## MnHAsO₄ in P2₁/m
r2SCAN+U results
magnetic moment per atom: 0.00 Bohr magnetons per atom

## KLa₂CuS₄ in Cmcm
r²SCAN results
magnetic moment per atom: 0.00 Bohr magnetons per atom